DFT results

Hg3S2Se (P31m) / PET-OMat-S (machine-learned potential) / lowest optical phonon at the zone centre (negative if imaginary): 23.88 cm⁻¹